compound, space group, theory, atomic volume [A^3/atom]
Sc6PtCu2, Immm, r2SCAN meta-GGA, 19.7
ordered CaAs0.25P2.75, "P1, no. 1", HSE06 hybrid DFT, 22.5